DFT results

Crystal & Symmetry & Theory & Result \\
\hline
La4Cu2Fe2O11 & Pm & r²SCAN+rVV10 & conventional cell volume (19 atoms) 234.5 Å³ \\
orthorhombic HgMg3Te4 (mercury magnesium telluride) & Amm2 & SevenNet-l3i5+D3(BJ) (machine-learned potential) & conventional cell volume 537.8 Å³; number of formula units Z 2 \\
orthorhombic CdHgZn2P2Cl2 & Pmm2 & PBEsol & conventional cell volume (8 atoms) 194.0 Å³; volume per atom 24.25 Å³ \\
monoclinic YZr4N (yttrium zirconium nitride) & C2/c & r2SCAN & unit cell volume (Z = 4) 512.9 Å³ \\
hexagonal Hf4AlN2Te & P-6m2 & r2SCAN & volume of the unit cell 130.3 Å³; number of atoms in the cell 8 \\
tetragonal ZrTi3V8N4 (zirconium titanium vanadium nitride) & I4mm & SG4 & unit cell volume (32 atoms) 378.1 Å³; volume per atom 11.81 Å³ \\
tetragonal SrCuH4 (strontium copper hydride) & I4/mcm & HSE06 & unit-cell volume (24 atoms) 294.2 Å³; volume per atom 12.26 Å³ \\
cubic Rh-In compound Rh7In & Fm-3m & r2SCAN & conventional cell volume (Z = 4) 458.9 Å³; volume per atom 14.34 Å³ \\